CuMn7O8 [#123] by HISS (remark: not the ground state) => density of states within about 0.4 eV of the Fermi level 0.077 states/eV per atom, spin polarisation near the Fermi level 63.73 %, largest spin moment on one atom 4.473 μB
In6N3PAs2 [P31m], at 6 GPa by r2SCAN => density of states within about 0.4 eV of the Fermi level 0.121 states/eV per atom
TaNbMo5P7 [P3m1], As substituting for P (site 2 of 7), 1 in 21 by r2SCAN => density of states within about 0.4 eV of the Fermi level 0.419 states/eV per atom
MoTiV2O8 [#35] by r2SCAN+rVV10 => density of states within about 0.4 eV of the Fermi level 0.336 states/eV per atom, spin polarisation near the Fermi level 93.56 %, largest spin moment on one atom 1.307 μB
CrNbHf4N6 [#38] by r2SCAN => density of states within about 0.4 eV of the Fermi level 0.291 states/eV per atom, shear modulus (Hill average) 140.7 GPa, Young's modulus (Hill average) 356.6 GPa, Poisson's ratio (Hill average) 0.267, longitudinal speed of sound in a polycrystal 6.184 km/s, transverse speed of sound in a polycrystal 3.485 km/s
Al6CuPt [#123], neutral aluminum on the platinum site (Al_Pt), 32-atom cell by PBEsol => density of states within about 0.4 eV of the Fermi level 0.317 states/eV per atom
Al2Ir3Ta [#123] by SCAN => density of states within about 0.4 eV of the Fermi level 0.287 states/eV per atom
Au2TaMg [#123] by r2SCAN => density of states within about 0.4 eV of the Fermi level 0.523 states/eV per atom, shear modulus (Hill average) 51.37 GPa, Young's modulus (Hill average) 137.0 GPa, elastic constant C11 192.2 GPa, elastic constant C12 102.3 GPa, elastic constant C13 121.4 GPa
CoRuMo2Ta4 [#166] by PBEsol => density of states within about 0.4 eV of the Fermi level 0.516 states/eV per atom, spin polarisation near the Fermi level 26.00 %, largest spin moment on one atom 1.051 μB
InGeSb [#198], on the lattice of AuGeSb by r2SCAN => density of states within about 0.4 eV of the Fermi level 0.524 states/eV per atom
VW4HfN6 [#156], on the lattice of HfTi4VN6 by LDA => density of states within about 0.4 eV of the Fermi level 0.518 states/eV per atom
NiBaSi [#198], on the lattice of BaPdSi by OFR2 => density of states within about 0.4 eV of the Fermi level 0.434 states/eV per atom